Calculated properties

* monoclinic Ca$_2$ZrVO$_6$ [P2$_1$/c, #14]: r²SCAN+U E$_{form}$ -3.3 eV/atom
* La4Cu6MnS10 [P-1], neutral S vacancy, site 2i at 0.18 0.69 0.92, S-rich: DFT (r2SCAN) formation energy of the unrelaxed defect 3.72 eV, ΔM$_{net}$ 0.0 μ_B
* monoclinic Mg$_2$Ag$_2$Au$_3$ [C2/m, #12]: DFT (r2SCAN) 450 nm reflectance 65 %, 550 nm reflectance 73 %, 633 nm reflectance 81 %, 650 nm reflectance 83 %
* paraelectric Sn$_2$P$_2$S$_6$, n-type carriers: HSE06 + spin-orbit coupling Seebeck coefficient at 900 K and a carrier concentration of 1e+18 cm⁻³ -626 μV/K, Seebeck coefficient at 900 K and a carrier concentration of 1e+19 cm⁻³ -427 μV/K, Seebeck coefficient at 900 K and a carrier concentration of 1e+20 cm⁻³ -232 μV/K, Seebeck coefficient at 900 K and a carrier concentration of 1e+21 cm⁻³ -74 μV/K